Computed values

LiSbTeO6 (space group P-31c) by DFT (r2SCAN) → conventional cell volume (Z = 2) 219.6 Å³
W₅Mo₄ (space group I4/mmm) by PET-OMAD-S (machine-learned potential) → conventional cell volume (18 atoms) 279.8 Å³
VCoSi (space group Pnma) by DFT (r2SCAN) → conventional cell volume 141.1 Å³, number of atoms in the cell 12
Ba3O (space group R-3) by DFT (r2SCAN) → conventional cell volume (hexagonal axes, 24 atoms) 976.3 Å³
NbW6 (space group R-3m) by GFN1-xTB (tight binding) → conventional cell volume (hexagonal axes) 351.3 Å³, number of formula units Z 3
Na₂Cu₂ZrTe₄ (space group C2/m) by SevenNet-0 (machine-learned potential) → conventional cell volume 471.4 Å³, number of formula units Z 2
α-diplatinum silicide by WC → conventional cell volume 93.06 Å³, number of formula units Z 2
Sr₂CuF₆ (space group Cmce) by DFT-PBE → conventional cell volume (36 atoms) 559.8 Å³